Simulation summary

According to r2SCAN+rVV10, Rb3Ac2UTe6 (C2/m, #12) has a magnetisation of 0.070 T.